{"formula": "Na2KCsTe2", "sg": "P4mm, tetragonal", "xc": "r²SCAN", "unit cell volume (6 atoms) [Å³]": 228.8}
{"formula": "NbZn4Li3Se4S4", "sg": "P-4, tetragonal", "xc": "r²SCAN", "cell volume V [Å³]": 351.8, "number of formula units Z": 1}
{"formula": "ZrRuSb", "sg": "F-43m", "xc": "r²SCAN", "volume of the unit cell (12 atoms) [Å³]": 251.8, "volume per atom [Å³]": 20.98}
{"formula": "Al8Y", "sg": "Pnma, orthorhombic", "xc": "r²SCAN", "volume of the unit cell (72 atoms) [Å³]": 1300}
{"formula": "MgC2O4Cl2", "sg": "C2, monoclinic", "xc": "r2SCAN+rVV10", "cell volume V [Å³]": 724.0, "number of formula units Z": 4}
{"formula": "A15 molybdenum", "xc": "r²SCAN", "volume of the conventional unit cell (8 atoms) [Å³]": 127.0}
{"formula": "PbAu2PSb", "sg": "Amm2, orthorhombic", "xc": "SevenNet-l3i5 (machine-learned potential)", "unit cell volume [Å³]": 529.9, "number of atoms in the cell": 20, "volume per atom [Å³]": 26.49}
{"formula": "Hf2SiGeO8", "sg": "I-4m2, tetragonal", "xc": "OFR2", "volume of the unit cell [Å³]": 266.2, "number of atoms in the cell": 24}
{"formula": "Ag2P2S7", "sg": "C2/m, monoclinic", "xc": "GGA-PBEsol", "cell volume (Z = 2) [Å³]": 480.3}
{"formula": "α-zirconium", "sg": "P63/mmc, hexagonal", "xc": "GGA-PBEsol", "cell volume (2 atoms) [Å³]": 45.12}
{"formula": "GaAu4Hf", "sg": "Cmmm, orthorhombic", "xc": "HSE", "volume of the conventional unit cell (12 atoms) [Å³]": 212.0}
{"formula": "alpha-Fe2O5P", "xc": "r2SCAN+U", "cell volume V [Å³]": 358.4, "number of formula units Z": 4}
{"formula": "SnAlAsO4", "sg": "P21/m, monoclinic", "xc": "r2SCAN+rVV10", "unit cell volume [Å³]": 205.4, "number of formula units Z": 2}
{"formula": "Ga2SiS5", "sg": "P-1", "xc": "r2SCAN+rVV10", "conventional cell volume [Å³]": 419.8, "number of formula units Z": 2, "volume per atom [Å³]": 26.24}
{"formula": "B2AsP", "sg": "P-4m2, tetragonal", "xc": "r²SCAN", "conventional cell volume [Å³]": 50.53, "number of formula units Z": 1}
{"formula": "Zn2SSe", "sg": "Amm2, orthorhombic", "xc": "LDA", "unit cell volume [Å³]": 151.1, "number of formula units Z": 2, "volume per atom [Å³]": 18.88}
{"formula": "NiZnF6", "sg": "P312, trigonal", "xc": "r2SCAN+U", "unit cell volume [Å³]": 85.28, "number of atoms in the cell": 8}
{"formula": "calcium difluoride", "sg": "Pnma, orthorhombic", "xc": "r²SCAN", "volume of the conventional unit cell (Z = 4) [Å³]": 148.0, "volume per atom [Å³]": 12.34}
{"formula": "dinickel germanide", "sg": "P63/mmc, hexagonal", "xc": "PET-OMAD-S (machine-learned potential)", "volume of the conventional unit cell (6 atoms) [Å³]": 68.47}
{"formula": "HeSiO2", "sg": "P3121", "xc": "PBE0", "unit cell volume (Z = 3) [Å³]": 124.8}
{"formula": "Ag3O", "sg": "P-31m, trigonal", "xc": "r2SCAN+rVV10", "unit cell volume (8 atoms) [Å³]": 119.8}
{"formula": "AgBPb", "sg": "P63/mmc, hexagonal", "xc": "GGA-PBEsol", "unit cell volume [Å³]": 112.3, "number of formula units Z": 2, "volume per atom [Å³]": 18.72}
{"formula": "RbRh(PO4)2", "sg": "C2/m", "xc": "r²SCAN", "volume of the conventional unit cell [Å³]": 343.7, "number of formula units Z": 2}
{"formula": "CoPrSi", "sg": "P4/nmm, tetragonal", "xc": "PET-OMat-S (machine-learned potential)", "remark": "doubtful: it relaxed to a cell whose proportions differ from the given one's by over 8%", "unit-cell volume [Å³]": 117.0, "number of atoms in the cell": 6, "volume per atom [Å³]": 19.50}